Calculated properties

| formula | symmetry | case | functional | ΔEf [eV atom⁻¹] |
|---|---|---|---|---|
| orthorhombic Al2 Ir2 Rh1 Sn1 Y3 | Amm2, orthorhombic | - | r²SCAN | -0.93 |
| Ti5Al8B26 | P6/mmm | - | r²SCAN | -0.45 |
| Th2PuN5 | C2/c | - | r²SCAN | -1.43 |
| monoclinic K2 Se1 Te2 U1 | C2/m, monoclinic | - | r2SCAN+rVV10 | -1.35 |
| tetragonal Fe1 Nb4 Ni1 | P4/mcc, tetragonal | - | r²SCAN | -0.06 |
| orthorhombic As4 Cd5 Cs2 P2 Zn3 | Fmm2, orthorhombic | - | HSE | -0.31 |
| orthorhombic Mn1 V3 | Cmcm, orthorhombic | - | r²SCAN | -0.06 |
| cubic Cr1 Fe1 Sb1 | F-43m, cubic | - | r²SCAN | 0.08 |
| Y₅Ge₀.₇₅Sn₂.₂₅ | P6₃/mcm, hexagonal | statistically disordered mixed crystal | r²SCAN | -0.87 |
| Zn2TeS | R3m | - | r2SCAN+rVV10 | -0.67 |
| orthorhombic Cu1 Ga2 O10 Se3 | Pmna, orthorhombic | - | r²SCAN | -1.19 |
| cubic C1 Hf3 N3 Ti1 | Pm-3m, cubic | - | GGA-PBEsol | -1.73 |